First-principles data

[DFT (PBEsol)] monoclinic CSi₂O₆ (C2, No. 5): cell volume (18 atoms) = 186.6 Å³